{"formula": "ZrPd6Si4", "sg": "P-6m2", "xc": "r2SCAN", "optical absorption per unit volume of a small spherical particle in water between 400 and 700 nm [μm²/μm³]": 13, "optical absorption per unit volume of a small spherical particle in water between 700 and 1350 nm [μm²/μm³]": 5.3}
{"formula": "Li₂CdSn", "sg": "Fm3̄m", "xc": "r2SCAN", "ΔH_f [eV per atom]": -0.3}
{"formula": "CuAg₄", "sg": "C2/m", "xc": "r2SCAN", "maximum ρλ over the transport axes [×10⁻¹⁶ Ω m²]": 9.95}
{"formula": "RbSnSe2S", "sg": "P-1", "case": "at 300 K", "xc": "r²SCAN+rVV10", "phonon frequency below which 50% of the heat is carried [1/cm]": 25, "phonon frequency below which 90% of the heat is carried [1/cm]": 132}
{"formula": "Fr₂GaF₅", "sg": "P4/mmm", "xc": "r2SCAN", "E(VB) − E(VB−1) [eV]": 0.15}
{"formula": "Sr₂Zn₄InGaGe₂", "sg": "Amm2", "xc": "PET-OMAD-S (machine-learned potential)", "lowest optical phonon frequency at Γ (imaginary shown as negative) [1/cm]": 44.52}
{"formula": "BaLa₂S₄", "sg": "Pnma", "xc": "r²SCAN+rVV10", "one-dimensional r.m.s. amplitude of vibration of barium atoms at 298 K [Å]": 0.097, "one-dimensional r.m.s. amplitude of vibration of lanthanum atoms at 298 K [Å]": 0.090, "one-dimensional r.m.s. amplitude of vibration of sulfur atoms at 298 K [Å]": 0.099}
{"formula": "CuMnSe₂", "sg": "P4̄m2", "xc": "r2SCAN", "magnitude of the Mn quadrupole coupling constant [MHz]": 0.692, "highest ν_NQR(Mn) [MHz]": 0.208, "V_zz at the Se nucleus [×10²¹ V/m²]": -2.16, "EFG asymmetry parameter η at the Se site": 0.75}
{"formula": "C₁₁H₉CuIN₃O", "sg": "P1̄", "case": "holes", "xc": "HSE06 + SOC", "remark": "The holes are so heavy that they may hop rather than move in bands, which the calculation assumes", "Seebeck coefficient α for a doping density of 1e+18/cm³ at 300 K [uV/K]": 722, "Seebeck coefficient α for a doping density of 1e+19/cm³ at 300 K [uV/K]": 524, "Seebeck coefficient α for a doping density of 1e+20/cm³ at 300 K [uV/K]": 324, "Seebeck coefficient α for a doping density of 1e+21/cm³ at 300 K [uV/K]": 112}
{"formula": "Li₂CaSi", "sg": "F4̄3m", "xc": "SCAN", "volume per atom [Å³/atom]": 20}
{"formula": "ordered In₀.₅Al₀.₅Pb", "sg": "P4/mmm", "xc": "LDA", "density of electronic states g(E) within roughly 0.2 eV on either side of the Fermi level [states/eV per atom]": 0.428, "mean magnitude of the group velocity on the Fermi surface [10⁵ m/s]": 10.76}
{"formula": "HfZr₄In", "sg": "Cmmm", "xc": "PBEsol", "calculated electronic band gap [eV]": 0.0}
{"formula": "Na₂Co(SeO₄)₂·2H₂O", "sg": "P1̄", "xc": "HSE06", "calculated electronic band gap [eV]": 4.5}
{"formula": "stannite Cu₂ZnSiTe₄", "sg": "I4̄2m", "case": "Li_{Zn}", "xc": "HSE06", "charge-state transition level (0/−) referenced to the VBM [eV]": 0.04, "charge-state transition level (0/−) under the CBM [eV]": 1.10}
{"formula": "baddeleyite (zirconium oxide)", "case": "nearest-neighbor Ca_{Zr}–Si_{Zr} pair", "xc": "HSE06", "remark": "some electrons of Ca_Zr–Si_Zr(-3) may be the host's own; shallow levels aren't counted", "lowest stable charge state [e]": -3}
{"formula": "LaGaSn₂", "sg": "P4/mmm", "xc": "r2SCAN", "intraband plasma frequency [eV]": 5.52, "√⟨v_F²⟩ [×10⁵ m/s]": 8.83, "interconnect figure of merit ρλ [×10⁻¹⁶ Ω m²]": 15.1, "ω_p,min [eV]": 4.48, "maximum plasma frequency [eV]": 5.97, "product of resistivity and electron mean free path along the most favourable axis [×10⁻¹⁶ Ω m²]": 13.3}